Q: What does HSE06 give for Sn2FeZrHf5 [Amm2]?
A: The unit cell volume is 374.0 Å³ and the number of formula units Z is 2.

Task: estimate the r2SCAN+rVV10 result for C12H8O2N4 [C2/m].
Answer: unit cell volume (Z = 2) 482.0 Å³

Q: What does PBEsol give for In3Al2AsSb4 [C2]?
A: The unit cell volume (20 atoms) is 616.1 Å³.

Task: estimate the r2SCAN result for InCu2LuO4 [Pnnm].
Answer: unit cell volume 225.9 Å³ and number of formula units Z 2

Q: What does r2SCAN give for Ta3N2 [C2/m]?
A: The unit cell volume (Z = 4) is 244.4 Å³.

Q: What does r2SCAN give for Ni3Sc2Si [P6_3/mmc]?
A: The unit cell volume (12 atoms) is 163.1 Å³.

Task: estimate the r2SCAN result for NiWSrP2 [I-4m2].
Answer: unit cell volume 186.3 Å³ and number of atoms in the cell 10

Task: estimate the r2SCAN result for MoLa6O12 [R-3].
Answer: unit cell volume (hexagonal axes) 912.0 Å³ and number of formula units Z 3

Q: What does r2SCAN give for corundum Ir2O3?
A: The unit cell volume (hexagonal axes) is 329.7 Å³ and the number of formula units Z is 6.

Task: estimate the PET-OMat-S (machine-learned potential) result for Hg2Ca [P6/mmm].
Answer: unit cell volume (Z = 1) 79.56 Å³

Q: What does r2SCAN+rVV10 give for SrLiP [P6_3/mmc]?
A: The unit cell volume (6 atoms) is 131.9 Å³.

Task: estimate the HSE06 result for Sc2BaAs2 [I4/mmm].
Answer: unit cell volume (Z = 2) 270.1 Å³

Task: estimate the r2SCAN result for ScNa2SbS4 [P2/m].
Answer: unit cell volume (8 atoms) 171.8 Å³

Q: What does PET-OMat-S (machine-learned potential) give for Nb2C [P-3m1]?
A: The unit cell volume (Z = 1) is 42.91 Å³.

Q: What does PET-OMat-S (machine-learned potential) give for Ba3V2O7 [I4/mmm]?
A: The unit cell volume (24 atoms) is 351.0 Å³ and the volume per atom is 14.62 Å³.

Q: What does HSE06 give for BiZr2NaTe2 [R-3m]?
A: The unit cell volume (hexagonal axes) is 500.0 Å³ and the number of formula units Z is 3.

Task: estimate the SevenNet-l3i5 (machine-learned potential) result for YTaO4 [Cmmm].
Answer: unit cell volume 163.9 Å³ and number of atoms in the cell 12

Task: estimate the MACE-MPA-0 (machine-learned potential) result for MgGa2SiN4 [I-42m].
Answer: unit cell volume (Z = 2) 179.7 Å³

Q: What does MACE-MPA-0 (machine-learned potential) give for In2CdSiO6 [R3]?
A: The unit cell volume (hexagonal axes, Z = 3) is 355.2 Å³.

Task: estimate the SCAN+rVV10 result for 6H-ZnS.
Answer: unit cell volume (Z = 6) 230.6 Å³

Q: What does r2SCAN give for HfTa5Mo4 [P4/mmm]?
A: The unit cell volume is 173.2 Å³ and the number of formula units Z is 1.

Q: What does r2SCAN+rVV10 give for PSF3 [P2_1/c]?
A: The unit cell volume is 362.2 Å³, the number of atoms in the cell is 20 and the volume per atom is 18.11 Å³.

Q: What does PET-OMAD-S (machine-learned potential) give for Ba2YS3 [P-3m1]?
A: The unit cell volume (6 atoms) is 161.5 Å³.

Q: What does rev-vdW-DF2 give for Hf2In2C [R-3m]?
A: The unit cell volume (hexagonal axes) is 292.3 Å³ and the number of atoms in the cell is 15.

Q: What does PBEsol give for Zn4Sn4SbP7 [P1]?
A: The unit cell volume is 372.3 Å³ and the number of atoms in the cell is 16.

Task: estimate the PBEsol result for Co2Zn2CdSn [Amm2].
Answer: unit cell volume 197.6 Å³, number of formula units Z 2 and volume per atom 16.47 Å³

Task: estimate the r2SCAN result for AlB2 [P6/mmm].
Answer: unit cell volume 25.29 Å³, number of formula units Z 1 and volume per atom 8.431 Å³

Q: What does PBEsol give for Pt12MnTi3 [Im-3m]?
A: The unit cell volume (32 atoms) is 472.0 Å³.

Q: What does PET-OMat-S (machine-learned potential) give for NiPtB2 [Pmn2_1]?
A: The unit cell volume is 78.09 Å³, the number of atoms in the cell is 8 and the volume per atom is 9.761 Å³.

Task: estimate the PET-OMat-S (machine-learned potential) result for Cu2MnSnS4 [Fmm2].
Answer: unit cell volume (32 atoms) 658.5 Å³

Q: What does PET-OMAD-S (machine-learned potential) give for CuGa2PSeS [C2221]?
A: The unit cell volume (Z = 4) is 477.4 Å³ and the volume per atom is 19.89 Å³.

Q: What does r2SCAN give for Sr2Au15Sn2 [R-3m]?
A: The unit cell volume (hexagonal axes) is 1174 Å³ and the number of atoms in the cell is 57.